Task: estimate the r2SCAN result for Al₁₆Ti₇NbO₄₀ (No. 42) (remark: the magnetic order is undecided).
Answer: total magnetic moment 1.00 μB/formula unit

Q: What does r2SCAN give for NaRhBi (No. 62)?
A: The total magnetic moment is 0.00 μB/formula unit.

Task: estimate the r2SCAN result for Ba₃Sr₄In₄ (No. 71).
Answer: total magnetic moment 0.33 μB/formula unit

Q: What does r2SCAN give for VRh (No. 221)?
A: The total magnetic moment is 1.96 μB/formula unit.

Task: estimate the PBEsol+U result for hexagonal gadolinia (No. 164) (remark: other calculations of this phase find no net moment).
Answer: total magnetic moment 14.0 μB/formula unit

Q: What does HSE06 give for Ba₁₅PbCu₃₂O₃₂ (No. 119)?
A: The total magnetic moment is 0.00 μB/formula unit.

Task: estimate the LDA result for Ni₄Rh (No. 87).
Answer: total magnetic moment 3.16 μB/formula unit

Q: What does r2SCAN give for Li₅Mn₄N₆ (No. 8)?
A: The total magnetic moment is 0.00 μB/formula unit.